Formula; Space group; Theory; Smallest principal electron effective mass [m₀]; Largest eigenvalue of the electron effective-mass tensor [m₀]; Electron density-of-states effective mass [m₀]; Conduction band effective density of states N_c at 300 K [cm^-3]; Effective hole mass [m₀]; Smallest eigenvalue of the hole effective mass tensor [m₀]
CaCuSb; P63/mmc; HSE06 with spin–orbit coupling; 0.37; 0.85; 2.1; 7.6e+19; 0.12; 0.090